r2SCAN+rVV10 run on P63mc InN(10-10) on P63mc GaN(11-20) finished: work of separation = 1.97 J/m², shortest distance across = 1.54 Å, interface dipole = -0.0732 eV
Boltzmann equation in r2SCAN+U run on SrCuF4 [I4/mcm] finished: share of the lattice thermal conductivity that is tunnelling between modes at 300 K by the Boltzmann equation in r2SCAN+U = 10.60 %, mean width of the phonons, as a share of their frequency, at 300 K by the Boltzmann equation in r2SCAN+U = 4.02 %
r2SCAN+rVV10 run on titanium azide trichloride (Ti(N3)Cl3) [P-1] finished: field gradient Vzz (Ti) = 2.74 ×10²¹ V/m², field gradient's asymmetry (Ti) = 0.82, quadrupole coupling size (Ti) = 16.4 MHz, highest NQR line (Ti) = 3.25 MHz
DFT (r2SCAN) run on titanium(IV) carbonate (Ti(CO3)2) [Pa-3], (2 0 1) surface plane (remark: perhaps lowered by a distortion) finished: surface energy = 0.84 J/m²
DFT (r2SCAN) run on Zr2CoRu [P4/mmm] finished: interband ε2 (0.5 eV) = 35, interband ε2 (0.75 eV) = 17, interband ε2 (1 eV) = 18, interband ε2 (1.25 eV) = 21, interband ε2 (1.5 eV) = 21, interband ε2 (2 eV) = 18
DFT (r2SCAN) run on Y4Ge2SeS [P2/m] finished: mean Bader charge (Y) = 1.77 e, mean Bader charge (Ge) = -2.04 e, mean Bader charge (Se) = -1.48 e, mean Bader charge (S) = -1.53 e
DFT (r2SCAN) run on Sr2InRhO6 [P21/c] finished: bulk over shear modulus = 2.40, longitudinal sound speed = 6.17 km/s, transverse sound speed = 3.19 km/s, mean sound speed = 3.57 km/s, Debye temperature = 452 K, minimum lattice thermal conductivity = 1.3 W/(m K)
r2SCAN+U run on Ba2CuSbO6 [Fm-3m] finished: volume = 13.2 Å³ per atom
DFT (r2SCAN) run on CuSc5S8 [F-43m] finished: largest Pockels coefficient = 2.89 pm/V, largest n3r = 57.1 pm/V, largest n3r over the permittivity along the field = 3.90 pm/V, refractive index = 2.704
DFT (r2SCAN) run on VP [Pnma] finished: absorption of a small sphere in water (400 to 700 nm) = 14 μm²/μm³, absorption of a small sphere in water (700 to 1350 nm) = 4.1 μm²/μm³
PBE0 run on PbHg2ZnTe2S2 [Pmm2] finished: calculated band gap = 1.30 eV
r2SCAN+rVV10 with HSE06 band edges run on LaNbO4 (110) [C2/c]/CaO (100) [Fm-3m] heterojunction finished: valence offset (film less substrate) = -0.80 eV, conduction offset (film less substrate) = -0.85 eV